DFT results

crystal  space group  method  remark  result
monoclinic AlGa$_3$In$_2$N$_6$  C2/m  PET-OMat-S (machine-learned potential)  -  conventional cell volume 257.0 Å³; number of atoms in the cell 24; volume per atom 10.71 Å³
rhombohedral Al$_2$In$_3$PSb$_4$  R3m  r2SCAN+SOC  -  conventional cell volume (hexagonal axes, 30 atoms) 925.0 Å³
MoP  P-6m2  AM05  -  conventional cell volume 28.02 Å³; number of formula units Z 1
LiNbO3-type ZnSnO3  R3c  BLYP  -  conventional cell volume (hexagonal axes) 364.6 Å³; number of atoms in the cell 30
rhombohedral InS$_2$Te  R-3m  DFT-r2SCAN  -  conventional cell volume (hexagonal axes, Z = 3) 306.7 Å³
rhombohedral LiSbTe$_2$  R-3m  DFT-PBEsol  -  conventional cell volume (hexagonal axes, Z = 3) 327.5 Å³; volume per atom 27.29 Å³
Heusler GaHfNi$_2$  -  revPBE  -  conventional cell volume 229.9 Å³; number of formula units Z 4
tetragonal Co$_3$Hf$_2$NiSi$_4$  P-4m2  DFT-r2SCAN  doubtful  conventional cell volume 132.0 Å³; number of atoms in the cell 10